Simulation summary

InGaSb2 (C2/m), start: HSE06
functional: G₀W₀@HSE06 with spin-orbit coupling
G0W0 class margin: 0.28 eV
E_inv (G0W0, negative for inverted bands): -0.28 eV
lasting inversion energy from one-shot GW: -0.28 eV